Within r2SCAN+rVV10, the (102) surface of ZnBeSe2 (I-42d) is found to have a surface energy of 0.62 J/m2.
Within r2SCAN, neutral antisite Au on the Zr sublattice (Au<sub>Zr</sub>) in Zr<sub>4</sub>AuGa (P4/mcc, no. 124) (24-atom host supercell) is found to have a density of states within about 0.4 eV of the Fermi level of 0.956 states/eV per atom.